Computed values

1. Ba2 Ir1 O12 Rh3 in R3m, No. 160: r²SCAN number of electrons in occupied 5p states per Ba atom 5.9, E_F-referenced center of mass of the occupied Ba 5p partial DOS -11.89 eV, number of electrons in occupied 4d states per Rh atom 6.8, E_F-referenced center of mass of the occupied Rh 4d partial DOS -3.73 eV, number of electrons in occupied 5d states per Ir atom 6.1, E_F-referenced center of mass of the occupied Ir 5d partial DOS -5.07 eV
2. Ag3Au4Ga4 in P-1: r²SCAN volume 17.3 Å³/atom
3. ZnGa2Bi2 in P4/mbm: r²SCAN imaginary part of the interband dielectric function at 3 eV 5.8, imaginary part of the interband dielectric function at 5 eV 4.5
4. K1 O1 Tl1 in C2/m, No. 12, -1.2% uniaxial strain along [010]: mBJ hole eff. mass (directional harmonic avg.) 1.540 m_0
5. Y3Cu8Ga in Cm: r2SCAN+SOC density of electronic states g(E) within roughly 0.4 eV on either side of the Fermi level 0.508 states/eV per atom
6. Cu1 Ge1 In2 O6 in P1, No. 1: r²SCAN bulk modulus B_0 167 GPa
7. Dy(HCO2)3 in R3m, No. 160: r²SCAN average vibrational frequency of the dysprosium atoms 129 cm^-1, average vibrational frequency of the hydrogen atoms 1683 cm^-1, average vibrational frequency of the carbon atoms 921 cm^-1, average vibrational frequency of the oxygen atoms 498 cm^-1
8. TiZn2Si in P4/mmm, +1% biaxial strain in the (001) plane: HSEsol computed band gap E_g 0.00 eV